[PBEsol] Mg₃STe₂ (I-4m2, No. 119): c33 = 44.89 GPa, c44 = 17.61 GPa, VRH Poisson's ratio = 0.362, vL (polycrystal) = 4.156 km s⁻¹, shear sound speed (polycrystalline) = 1.931 km s⁻¹, Debye temperature ΘD from the average sound velocity = 210.1 K
[r2SCAN] LaTcSi (P4/nmm): atomic volume = 22.0 Å3/atom